Crystal  Symmetry  Functional  Result
PbPt₃KS₂  R3̄m  PBEsol  unit cell volume (hexagonal axes) 453.2 Å³; number of formula units Z 3
TaNiCo4  F-43m  MACE-MPA-0 (machine-learned potential)  unit cell volume (Z = 4) 289.8 Å³
InGeO₃  C2/c  r2SCAN  unit cell volume 552.0 Å³; number of atoms in the cell 40
HfCo3Ni2  P6/mmm  PBE  unit cell volume (Z = 1) 76.74 Å³
SnSi7  P-43m  r2SCAN  unit cell volume (8 atoms) 174.2 Å³; volume per atom 21.78 Å³
CoZrAs  P4̄2m  PBE  unit cell volume 208.0 Å³; number of atoms in the cell 12
SbO₂  P6̄m2  r2SCAN  unit cell volume (18 atoms) 292.7 Å³; volume per atom 16.26 Å³
GaZnAuSr  R3m  BEEF-vdW  unit cell volume (hexagonal axes) 296.9 Å³; number of formula units Z 3
Al₁₂RhSc₄  Im3̄m  r2SCAN  unit cell volume (Z = 2) 583.8 Å³
Ni₂Co₄WMo  Cmmm  r2SCAN  unit cell volume 182.2 Å³; number of formula units Z 2
Ir₅BaB₃  P6̄m2  r2SCAN  unit cell volume (27 atoms) 404.2 Å³; volume per atom 14.97 Å³
FeN  F4̄3m  r2SCAN  unit cell volume 87.60 Å³; number of atoms in the cell 8; volume per atom 10.95 Å³
Ag₂Ca  P6/mmm  PBEsol  unit cell volume 67.62 Å³; number of atoms in the cell 3; volume per atom 22.54 Å³
CaMgZn4As4  P2/m  PBE  unit cell volume (Z = 1) 207.9 Å³
AgNi₃Fe  Cmcm  PBEsol  unit cell volume 236.9 Å³; number of atoms in the cell 20
Y₂AsP  R3̄m  r2SCAN  unit cell volume (hexagonal axes) 285.6 Å³; number of formula units Z 3
Nb₄SrBaO₁₂  P2/m  HSE06  unit cell volume (18 atoms) 244.0 Å³
SnAgMn₂Te₄  I4̄2m  MACE-MPA-0 (machine-learned potential)  unit cell volume 552.6 Å³; number of atoms in the cell 16
Pd₅Co₃  P4/mmm  EAM (force field)  unit cell volume (Z = 1) 108.5 Å³
ZnHg3STe3  Pmm2  PBEsol  unit cell volume 241.6 Å³; number of formula units Z 1
HfWS4  C2/m  LDA  unit cell volume (12 atoms) 215.8 Å³
C12H12CuN12  C2/c  r2SCAN+rVV10  unit cell volume 1419 Å³; number of formula units Z 4
HgSnS₂  R3m  LDA  unit cell volume (hexagonal axes) 294.1 Å³; number of atoms in the cell 12
HgCa₂P₂  I4/mmm  r2SCAN  unit cell volume (Z = 2) 273.7 Å³; volume per atom 27.37 Å³
ZnCl₂  P3̄m1  HSE06+D3  unit cell volume (3 atoms) 62.16 Å³
MoTaSi₂C₄  P3m1  PBEsol  unit cell volume 93.63 Å³; number of atoms in the cell 8
KBiTc2O6  R3  r2SCAN  unit cell volume (hexagonal axes, 30 atoms) 377.4 Å³
Al₃PAs₂  Imm2  PBEsol  unit cell volume 264.7 Å³; number of atoms in the cell 12
TiCuSe₂  R3m  r2SCAN  unit cell volume (hexagonal axes, 12 atoms) 234.0 Å³
Cu4Ge2SeSTe4  Cm  PET-OMAD-S (machine-learned potential)  unit cell volume 575.1 Å³; number of formula units Z 2
Cd3MnTe4  Pmm2  r2SCAN+rVV10  unit cell volume (Z = 1) 269.0 Å³
Li₂Fe₂S₂O₈F₃  P1  r2SCAN+U  unit cell volume (17 atoms) 212.0 Å³